Simulation summary

- orthorhombic Sr₃Ta₂Si₂N₈ (space group Pca2₁): r2SCAN magnetic moment 0.00 μB per formula unit
- rhombohedral Ni₈Ga₇Ge (space group R3): r2SCAN magnetic moment 0.00 μB per formula unit
- half-Heusler ErPtSb: PBEsol (remark: other calculations of this phase find no net moment) magnetic moment 2.77 μB per formula unit
- K3NaU2Te6 (space group C2/m): r²SCAN+rVV10 magnetic moment 4.00 μB per formula unit
- tetragonal IrCo₃CuAl₃ (space group P4mm): r2SCAN (remark: another spin order may be lower) magnetic moment 4.28 μB per formula unit
- IrRh2Fe3Co2 (space group Fmmm): SOGGA (remark: another spin order may be lower) magnetic moment 10.43 μB per formula unit
- orthorhombic HfMoMn (space group Imma): r2SCAN magnetic moment 0.00 μB per formula unit
- orthorhombic LiHo(CN₂)₂ (space group Pbcn): r²SCAN+rVV10 (remark: 4f moments left out) magnetic moment 0.00 μB per formula unit
- ThFe5 (space group P6/mmm): r2SCAN magnetic moment 11.6 μB per formula unit
- KV4O9 (space group Pmn21): r2SCAN (remark: another spin order may be lower) magnetic moment 3.00 μB per formula unit
- tetragonal Cu₂FeSiS₄ (space group I4̄2m): PBEsol (remark: not the ground state) magnetic moment 3.99 μB per formula unit
- trigonal RaBa₃Nb₂O₉ (space group P3): PBEsol magnetic moment 0.00 μB per formula unit
- γ-Ni₃₁Si₁₂: rev-vdW-DF2 magnetic moment 0.00 μB per formula unit
- tetragonal CaSc₂In₂ (space group P4/mbm): r2SCAN magnetic moment 0.00 μB per formula unit
- MnCu₂Al Heusler alloy (space group Fm3̄m): HSE06 magnetic moment 4.18 μB per formula unit
- inverse perovskite Ba₃GeO (space group Pnma): r2SCAN magnetic moment 0.00 μB per formula unit
- monoclinic Ac₅Te₇ (space group C2/m): r²SCAN+rVV10 magnetic moment 0.00 μB per formula unit
- orthorhombic Pt₂Ge₃ (space group Pnma): r²SCAN+rVV10 magnetic moment 0.00 μB per formula unit
- BaMgMnBi2 (space group P4/nmm): r2SCAN magnetic moment 0.00 μB per formula unit
- tetragonal La₄Bi₂O₃ (space group P4₂/nnm): r²SCAN+rVV10 (remark: the magnetic order is undecided) magnetic moment 0.75 μB per formula unit
- rhombohedral Y₂Ni₁₇ (space group R3̄m): r2SCAN magnetic moment 9.00 μB per formula unit
- RaSi4O9 (space group P-6c2): r2SCAN magnetic moment 0.00 μB per formula unit
- PtHfIrO6 (space group P42nm): r2SCAN magnetic moment 1.00 μB per formula unit
- rhombohedral InGaSe₃ (space group R3m): r²SCAN+rVV10 magnetic moment 0.00 μB per formula unit
- Ga4AsP3 (space group P-43m): r²SCANh magnetic moment 0.00 μB per formula unit
- trigonal ZnSnWSe₅ (space group P3): r²SCAN+rVV10 magnetic moment 0.00 μB per formula unit
- monoclinic TaTiVZrS₈ (space group P2/m): HSE06+D3(BJ) (remark: another spin order may be lower) magnetic moment 2.00 μB per formula unit
- monoclinic CuHg(SeO₃)₂ (space group P2₁/c): HSE06 (remark: in its own antiferromagnetic order) magnetic moment 0.00 μB per formula unit
- orthorhombic ZnV₃O₇ (space group Pnma): r2SCAN magnetic moment 3.00 μB per formula unit
- tetragonal Y₅Zn₂Bi (space group I4/mcm): r2SCAN (remark: the magnetic order is undecided) magnetic moment 0.29 μB per formula unit
- triclinic Ca₄CoHf₆Ti₅O₂₇F (space group P1): r²SCAN+rVV10 magnetic moment 0.00 μB per formula unit
- orthorhombic SrMnCO₂ (space group Pmmm): PBE magnetic moment 0.00 μB per formula unit